Simulation summary

Ba4AgAuO6 (space group Cmcm), electrons | r2SCAN + spin-orbit coupling | Seebeck coefficient S at T = 600 K and doping concentration 1e+18 cm⁻³: -716 uV/K | Seebeck coefficient S at T = 600 K and doping concentration 1e+19 cm⁻³: -518 uV/K | Seebeck coefficient S at T = 600 K and doping concentration 1e+20 cm⁻³: -321 uV/K | Seebeck coefficient S at T = 600 K and doping concentration 1e+21 cm⁻³: -130 uV/K
Sr2ZnWO6 (space group I4/m), electrons | HSE06 + spin-orbit coupling | Seebeck coefficient S at T = 600 K and doping concentration 1e+18 cm⁻³: -784 uV/K | Seebeck coefficient S at T = 600 K and doping concentration 1e+19 cm⁻³: -586 uV/K | Seebeck coefficient S at T = 600 K and doping concentration 1e+20 cm⁻³: -389 uV/K | Seebeck coefficient S at T = 600 K and doping concentration 1e+21 cm⁻³: -198 uV/K
CdMgS2 (space group P-4m2), CB electrons | HSE06 + spin-orbit coupling | Seebeck coefficient S at T = 600 K and doping concentration 1e+18 cm⁻³: -397 uV/K | Seebeck coefficient S at T = 600 K and doping concentration 1e+19 cm⁻³: -207 uV/K | Seebeck coefficient S at T = 600 K and doping concentration 1e+20 cm⁻³: -68 uV/K
Y2Ba2O5 (space group P4/mmm), hole carriers | HSE06 + spin-orbit coupling | Seebeck coefficient S at T = 600 K and doping concentration 1e+18 cm⁻³: 692 uV/K | Seebeck coefficient S at T = 600 K and doping concentration 1e+19 cm⁻³: 494 uV/K | Seebeck coefficient S at T = 600 K and doping concentration 1e+20 cm⁻³: 301 uV/K | Seebeck coefficient S at T = 600 K and doping concentration 1e+21 cm⁻³: 155 uV/K
Bi2Pd2HfMg (space group I-42d), CB electrons | r2SCAN + spin-orbit coupling (remark: The undoped crystal's own electrons and holes change the coefficient by 10 μV/K or more up to 10¹⁹ per cm³ at 300 K, up to 10²⁰ at 600 K and up to 10²⁰ at 900 K, and the second set's often at heavier doping and lower temperature too. Those values, of which some even have their sign reversed, hang on the overlap, and on giving electrons and holes the same relaxation time. HSE06 gives these bands no gap) | Seebeck coefficient S at T = 600 K and doping concentration 1e+18 cm⁻³: 28 uV/K | Seebeck coefficient S at T = 600 K and doping concentration 1e+19 cm⁻³: 14 uV/K | Seebeck coefficient S at T = 600 K and doping concentration 1e+20 cm⁻³: -99 uV/K | Seebeck coefficient S at T = 600 K and doping concentration 1e+21 cm⁻³: -100 uV/K
VAlO4 (space group Cmcm), hole carriers | r2SCAN + spin-orbit coupling | Seebeck coefficient S at T = 600 K and doping concentration 1e+18 cm⁻³: 703 uV/K | Seebeck coefficient S at T = 600 K and doping concentration 1e+19 cm⁻³: 505 uV/K | Seebeck coefficient S at T = 600 K and doping concentration 1e+20 cm⁻³: 311 uV/K | Seebeck coefficient S at T = 600 K and doping concentration 1e+21 cm⁻³: 144 uV/K
MoCaN3 (space group C2/m), CB electrons | r2SCAN + spin-orbit coupling (remark: The undoped crystal's own electrons and holes change the coefficient by 10 μV/K or more up to 10¹⁹ per cm³ at 900 K, and the second set's often at heavier doping and lower temperature too. Those values hang on the gap, and on giving electrons and holes the same relaxation time. r2SCAN usually makes a gap too narrow. HSE06 gives these bands a gap of 1.73 eV) | Seebeck coefficient S at T = 600 K and doping concentration 1e+18 cm⁻³: -814 uV/K | Seebeck coefficient S at T = 600 K and doping concentration 1e+19 cm⁻³: -617 uV/K | Seebeck coefficient S at T = 600 K and doping concentration 1e+20 cm⁻³: -419 uV/K | Seebeck coefficient S at T = 600 K and doping concentration 1e+21 cm⁻³: -222 uV/K